Calculations on monoclinic Co1 Mo2 S4 [C2/m] with GFN1-xTB (tight binding) yield a volume of the unit cell of 224.1 Å³, a number of atoms in the cell of 14 and a volume per atom of 16.01 Å³.
Calculations on tetragonal Ge2 Mo1 Ti1 [P4mm] with PBE yield a volume of the unit cell of 62.99 Å³, a number of formula units Z of 1 and a volume per atom of 15.75 Å³.
With SevenNet-0 (machine-learned potential), we obtain for cubic Bi2 Na1 [Fd-3m] a unit cell volume of 831.5 Å³ and a number of atoms in the cell of 24.
With r²SCANh, we obtain for monoclinic C1 Ge7 Mg16 N32 Si8 [Cm] a conventional cell volume of 1384 Å³, a number of atoms in the cell of 128 and a volume per atom of 10.81 Å³.
Calculations on Ga3B3As4Sb2 [P3m1] with PET-MAD-S 1.6 (machine-learned potential) yield a unit-cell volume of 235.1 Å³, a number of formula units Z of 1 and a volume per atom of 19.59 Å³.
Calculations on rhombohedral Co4 P4 S1 Se3 [R3] with r²SCAN yield a cell volume (hexagonal axes, 36 atoms) of 510.6 Å³.
Calculations on cubic Co1 F3 In1 [Pm-3m] with r²SCAN+U yield a conventional cell volume (Z = 1) of 70.50 Å³.
With HSE06, we obtain for tetragonal Al1 In4 N5 [I-4m2] a unit-cell volume of 286.2 Å³ and a number of formula units Z of 2.
Calculations on LaIrGe [I41md] with PBE yield a volume of the conventional unit cell (12 atoms) of 275.6 Å³ and a volume per atom of 22.97 Å³.
Calculations on monoclinic Cl6 In1 Mn2 Na1 [C2/c] with r²SCAN+U+rVV10 yield a cell volume of 1057 Å³, a number of atoms in the cell of 40 and a volume per atom of 26.43 Å³.
With r²SCAN, we obtain for Rb15Ag8Tb8CuCl48 [R3m] a unit cell volume (hexagonal axes) of 7279 Å³ and a number of formula units Z of 3.
Calculations on W5MoAlNi [Pmm2] with HSE03+SOC yield a unit cell volume (Z = 1) of 119.1 Å³.
Calculations on chalcopyrite BeSiAs2 with PET-OMAD-S (machine-learned potential) yield a unit cell volume (16 atoms) of 300.8 Å³.
With r²SCAN-L, we obtain for tetragonal La2 Mg1 N1 Y1 [P4/mmm] a volume of the conventional unit cell (5 atoms) of 126.1 Å³.
With PW91, we obtain for B2 MgAg [Pm-3m] a unit cell volume (2 atoms) of 37.11 Å³.
Calculations on rocksalt CdSe with r²SCAN+D4 yield a cell volume of 182.4 Å³ and a number of atoms in the cell of 8.
With SCAN, we obtain for cubic perovskite SrFeO3 a volume of the unit cell of 56.04 Å³ and a number of formula units Z of 1.
Calculations on rhombohedral C1 Ca1 N1 P1 [R3m] with PBEsol yield a unit cell volume (hexagonal axes, Z = 3) of 232.1 Å³.
Calculations on orthorhombic Hf1 Mg1 O3 [Pnma] with PBE yield a volume of the unit cell of 231.6 Å³ and a number of atoms in the cell of 20.
Calculations on tetragonal Ag1 Ba2 La1 O12 Ti4 [I4/mmm] with HSE06 yield a conventional cell volume (40 atoms) of 484.0 Å³.
Calculations on AlZr3O3N3 [R-3] with r²SCAN yield a unit cell volume (hexagonal axes) of 717.6 Å³ and a number of formula units Z of 6.
With r²SCAN, we obtain for monoclinic Cu1 In1 O8 W2 [C2/c] a volume of the conventional unit cell (48 atoms) of 555.5 Å³ and a volume per atom of 11.57 Å³.
Calculations on tetragonal Mo1 O6 Te1 [P4/mmm] with PBE yield a unit-cell volume (8 atoms) of 111.3 Å³.
Calculations on cubic Bi12 In1 Rh4 [Im-3] with r²SCAN+rVV10 yield a unit cell volume of 912.9 Å³ and a number of formula units Z of 2.